Calculated properties

Within r2SCAN, zinc titanium nitride (space group No. 122) (+3.38% [001]/[100] shear strain) is found to have an energy relative to the unstrained cell of 3.743 meV/atom and a shear stress of 2.972 GPa.

Within r²SCANh, SrGa₂O₃Cl₂ (space group No. 147) is found to have a volume of 16.5 Å³/atom.

Within r²SCAN+rVV10, Hg2CdS3 (space group Cmc21) (remark: without LO-TO splitting) is found to have a highest zone-center phonon of 295 cm-1.

Within mBEEF, Mn₃Co (space group No. 221) (remark: doubtful) is found to have a formation energy of 0.43 eV/atom.

η-carbide Mo₃Co₃C was studied in r2SCAN, where its mean Bader basin volume (Mo) equals 13.7 Å³, its mean Bader basin volume (Co) equals 11.4 Å³ and its mean Bader basin volume (C) equals 9.2 Å³.

Within r2SCAN, interstitial K in amorphous Ga2O3 (mean over sites, Fermi level at the valence band's top, against bcc K) (remark: the same calculation in HSE06 failed its lab check; a learned potential made the glass; only 1 of 6 sites gave a value) is found to have a formation energy (charge 0) of 1.99 eV.

Within SevenNet-0+D3(BJ) (machine-learned potential), AgAlP₂Se₅S (space group No. 1) is found to have a formation energy of -0.35 eV/atom.

ScCoC₂ (space group No. 129) was studied in r2SCAN, where its highest phonon frequency equals 1202 cm-1, its mean phonon frequency equals 423 cm-1, its Debye temperature of the mean phonon frequency equals 811 K, its widest phonon gap equals 503 cm-1, its zero point energy equals 78.6 meV/atom and its isochoric specific heat at 298 K equals 0.560 J/(g K).